BiTeAt in #156; r2SCAN+rVV10; basal-plane hole effective mass 0.57 mₑ; mh* (∥ c) 0.80 mₑ
C3H7N3O5 in #15; r2SCAN+rVV10; effective mass of holes in the b direction 3.2 mₑ; mh* (∥ c) 7.9 mₑ; mh* (⊥ bc plane) 30 mₑ
Rb2Te3 in #62; r2SCAN+rVV10; hole effective mass along the a axis 0.97 mₑ; mh* (∥ c) 1.1 mₑ; effective mass of holes in the b direction 7.4 mₑ
Tl2MnF4 in #139; r2SCAN+U; basal-plane hole effective mass 27 mₑ; mh* (∥ c) 14 mₑ
SrCaAs2O7 in P-1; r2SCAN; effective mass of holes at an angle of 25° to [011] 7.8 mₑ; effective mass of holes at an angle of 10° to [11−1] 28 mₑ; effective mass of holes at an angle of 19° to [101] 38 mₑ
TlLuSe2 in #166; r2SCAN+rVV10; basal-plane hole effective mass 0.48 mₑ; mh* (∥ c) 0.15 mₑ
Ag2Co3(P2O7)2 in #2; r2SCAN+U; valence-band hole effective mass at an angle of 19° to a 3.9 mₑ; hole effective mass at 20° from the normal to the ac plane 11 mₑ
RbNaCeBr6 in #163; r2SCAN+rVV10; basal-plane hole effective mass 18 mₑ; mh* (∥ c) 8.2 mₑ
C17H11N3 in P-1; r2SCAN+rVV10; hole effective mass at 9° from the b axis 3.2 mₑ; m* of holes at 20° from the normal to (001) 9.8 mₑ; valence-band hole effective mass at an angle of 25° to a 31 mₑ
Engel's salt (KMgH9C2O10); r2SCAN; valence-band hole effective mass at an angle of 44° to a 11 mₑ; effective mass of holes at 44° to the bc-plane normal 33 mₑ
Na2In2S3 in #12; r2SCAN; m* of holes at 4° from the normal to (001) 0.31 mₑ; effective mass of holes in the b direction 3.2 mₑ; valence-band hole effective mass at an angle of 4° to a 3.3 mₑ
Y4OsCl4 in #15; r2SCAN+rVV10; mh* (∥ c) 0.76 mₑ; effective mass of holes in the b direction 8.4 mₑ; hole effective mass along the a axis 8.6 mₑ
C3H10BF4N in #11; r2SCAN+rVV10; effective mass of holes in the b direction 16 mₑ; valence-band hole effective mass at an angle of 3° to a 18 mₑ
Mn2Zr3Se8 in #12; r2SCAN+rVV10; effective mass of holes in the b direction 0.43 mₑ; effective mass of holes at 5° to the bc-plane normal 1.1 mₑ; effective hole mass along a direction tilted 5° from the c axis 1.4 mₑ
Rb3Tl4Cl8 in #12; r2SCAN+rVV10; mh* (⊥ ab plane) 11 mₑ; effective mass of holes in the b direction 11 mₑ
C32H34N4O10 in #2; r2SCAN+rVV10; hole effective mass at 3° from the b axis 10 mₑ; effective mass of holes at 23° to the bc-plane normal 39 mₑ
C19H17N in #4; r2SCAN+rVV10; effective mass of holes in the b direction 5.5 mₑ; mh* (∥ c) 33 mₑ
NaAgGa2Cl8 in #147; r2SCAN+rVV10; basal-plane hole effective mass 7.1 mₑ; mh* (∥ c) 5.4 mₑ
α-dicobalt diphosphate in #14; r2SCAN+U; effective mass of holes in the b direction 10 mₑ; effective mass of holes at an angle of 4° to [10−1] 12 mₑ; effective mass of holes at an angle of 12° to [101] 28 mₑ
AcSbOS2 in #129; r2SCAN+rVV10; basal-plane hole effective mass 0.088 mₑ; mh* (∥ c) 8.9 mₑ
C10H11N3O2S in #9; r2SCAN+rVV10; valence-band hole effective mass at an angle of 5° to a 5.3 mₑ; effective mass of holes in the b direction 13 mₑ; m* of holes at 5° from the normal to (001) 22 mₑ
Na2TlMnCl8 in #2; r2SCAN+U+rVV10; hole effective mass at 7° from the b axis 2.4 mₑ; effective hole mass along a direction tilted 10° from the c axis 4.5 mₑ; effective mass of holes at 9° to the bc-plane normal 25 mₑ
ordered Mg0.25Hg0.5Cd0.25Te in #121; r2SCAN+rVV10; basal-plane hole effective mass 0.59 mₑ; mh* (∥ c) 0.61 mₑ
RbTl3U2S6 in #12; r2SCAN+rVV10; effective mass of holes in the b direction 1.0 mₑ; mh* (∥ c) 49 mₑ
BaSe2O5 (barium pyroselenite) in #14; r2SCAN; hole effective mass along the a axis 3.1 mₑ; effective mass of holes in the b direction 9.8 mₑ; mh* (⊥ ab plane) 15 mₑ
C12H12Cu2O4S4 in #14; r2SCAN+rVV10; valence-band hole effective mass at an angle of 9° to a 20 mₑ; mh* perpendicular to that direction 28 mₑ
Mn(PO4)F in #14; r2SCAN+U; valence-band hole effective mass at an angle of 13° to a 5.8 mₑ; effective mass of holes in the b direction 8.2 mₑ; m* of holes at 13° from the normal to (001) 18 mₑ
β-CsBiS2; r2SCAN+rVV10; m* of holes at 2° from the normal to (001) 1.1 mₑ; effective mass of holes in the b direction 2.2 mₑ; valence-band hole effective mass at an angle of 2° to a 5.4 mₑ
Rb2ScInBr6 in R-3; r2SCAN+rVV10; basal-plane hole effective mass 1.1 mₑ; mh* (∥ c) 1.2 mₑ
Cs2CoCrS4 in #70; r2SCAN+rVV10; hole effective mass along the a axis 1.1 mₑ; mh* (∥ c) 12 mₑ; effective mass of holes in the b direction 30 mₑ
CuNb2O6 in C2; r2SCAN; mh* (⊥ ab plane) 4.4 mₑ; effective mass of holes in the b direction 11 mₑ
GeO2 (germanium oxide) in #60; r2SCAN; effective mass of holes in the b direction 1.1 mₑ; hole effective mass along the a axis 7.7 mₑ; mh* (∥ c) 9.9 mₑ